DFT results

* Mg3TeSe2 (space group Cc, #9), at a temperature of 300 K: r2SCAN+rVV10 median phonon mean free path for heat conduction 110 nm, median group speed of heat-conducting phonon modes 2.2 km s⁻¹, median heat-carrier lifetime 47 ps